DFT results

When AgSc5S8 (F-43m, No. 216) is calculated with r2SCAN, the unit cell volume (56 atoms) is 1236 Å³. When LiAuS (Cmme, No. 67) is calculated with PBEsol, the unit cell volume is 222.9 Å³ and the number of formula units Z is 4. When BaMo2O7 (P-1, No. 2) is calculated with r2SCAN, the unit cell volume is 296.0 Å³, the number of formula units Z is 2 and the volume per atom is 14.80 Å³. When Mg3Sc2Ru (P4/mmm, No. 123) is calculated with MACE-MPA-0 (machine-learned potential), the unit cell volume is 128.0 Å³ and the number of formula units Z is 1. When Ti2Pd2Cu2InAl (P-4m2, No. 115) is calculated with PET-OMat-S (machine-learned potential), the unit cell volume is 122.4 Å³ and the number of atoms in the cell is 8. We ran PET-OMat-S (machine-learned potential) on FeOs2RuAl8 (Pm, No. 6) and found that its unit cell volume (Z = 1) is 167.3 Å³ and its volume per atom is 13.94 Å³. We ran r2SCAN on Ta5Nb3C4 (Pm, No. 6) and found that its unit cell volume is 166.6 Å³ and its number of atoms in the cell is 12. We ran vdW-DF on Sr2ZrTiO6 (I4/m, No. 87) and found that its unit cell volume is 271.8 Å³ and its number of atoms in the cell is 20. We ran r2SCAN on Ca11Re4O24 (I4_1, No. 80) and found that its unit cell volume (Z = 4) is 1978 Å³ and its volume per atom is 12.68 Å³. We ran r2SCAN on TaO2 (P2_1/c, No. 14) and found that its unit cell volume (Z = 4) is 139.9 Å³. We ran PBEsol on Cu3CoPtNi (P4mm) and found that its unit cell volume (6 atoms) is 70.98 Å³. We ran LDA on Mn5Co (Amm2, No. 38) and found that its unit cell volume (Z = 2) is 119.2 Å³.